Computed values

r²SCAN predicts that monoclinic Hg3Ac2O6 (space group C2/m) has an average Bader volume per Hg atom of 23.7 Å³, an average Bader volume per Ac atom of 22.3 Å³ and an average Bader volume per O atom of 15.8 Å³.

r²SCAN gives monoclinic BiKP2S6 (space group P2_1) an average Bader volume per K atom of 21.8 Å³, an average Bader volume per Bi atom of 22.4 Å³, an average Bader volume per P atom of 11.0 Å³ and an average Bader volume per S atom of 30.8 Å³.

r²SCAN predicts that orthorhombic TiCaO3 (space group Imma) has an average Bader volume per Ca atom of 11.5 Å³, an average Bader volume per Ti atom of 6.7 Å³ and an average Bader volume per O atom of 12.6 Å³.

r²SCAN predicts that Ga2Al2GeO8 (space group C2/m) has an average Bader volume per Ga atom of 6.9 Å³, an average Bader volume per Al atom of 3.5 Å³, an average Bader volume per Ge atom of 6.2 Å³ and an average Bader volume per O atom of 13.6 Å³.

r²SCAN gives rhombohedral Cu2NiCo (space group R3m) an average Bader volume per Co atom of 10.9 Å³, an average Bader volume per Ni atom of 11.0 Å³ and an average Bader volume per Cu atom of 11.1 Å³.

r2SCAN+U gives monoclinic FeP4O11 (space group P2_1/c) an average Bader volume per Fe atom of 9.7 Å³, an average Bader volume per P atom of 2.9 Å³ and an average Bader volume per O atom of 16.6 Å³.

r2SCAN+rVV10 predicts that trigonal AgKTeBr6 (space group P312) has an average Bader volume per K atom of 22.2 Å³, an average Bader volume per Ag atom of 20.0 Å³, an average Bader volume per Te atom of 19.9 Å³ and an average Bader volume per Br atom of 39.8 Å³.

r²SCAN predicts that orthorhombic MnTiSi2 (space group Pbam) has an average Bader volume per Ti atom of 9.9 Å³, an average Bader volume per Mn atom of 11.6 Å³ and an average Bader volume per Si atom of 15.6 Å³.

r²SCAN predicts that tetragonal CuMn2Ti3 (space group P4/mmm) has an average Bader volume per Ti atom of 11.2 Å³, an average Bader volume per Mn atom of 17.7 Å³ and an average Bader volume per Cu atom of 17.8 Å³.

r²SCAN gives BaAuGe3 (space group I4mm) an average Bader volume per Ba atom of 25.4 Å³, an average Bader volume per Au atom of 25.4 Å³ and an average Bader volume per Ge atom of 21.0 Å³.

r²SCAN predicts that tetragonal InYLa14 (space group P4/mmm) has an average Bader volume per La atom of 35.5 Å³, an average Bader volume per Y atom of 30.5 Å³ and an average Bader volume per In atom of 41.2 Å³.

r²SCAN predicts that NaPdUSe3 (space group Cmcm) has an average Bader volume per Na atom of 10.5 Å³, an average Bader volume per Pd atom of 20.3 Å³, an average Bader volume per U atom of 19.8 Å³ and an average Bader volume per Se atom of 31.4 Å³.

r²SCAN predicts that cubic SnIrRuSc (space group F-43m) has an average Bader volume per Sc atom of 9.4 Å³, an average Bader volume per Ru atom of 18.4 Å³, an average Bader volume per Ir atom of 21.7 Å³ and an average Bader volume per Sn atom of 15.6 Å³.

r²SCAN predicts that ScNbSi2 (space group P2/c) has an average Bader volume per Sc atom of 10.8 Å³, an average Bader volume per Nb atom of 16.3 Å³ and an average Bader volume per Si atom of 19.1 Å³.

r²SCAN gives monoclinic GeTe2O6 (space group P2_1/c) an average Bader volume per Ge atom of 5.9 Å³, an average Bader volume per Te atom of 19.9 Å³ and an average Bader volume per O atom of 15.3 Å³.

r²SCAN gives orthorhombic Ga4In9Mg11 (space group Cmmm) an average Bader volume per Mg atom of 7.7 Å³, an average Bader volume per In atom of 34.6 Å³ and an average Bader volume per Ga atom of 30.9 Å³.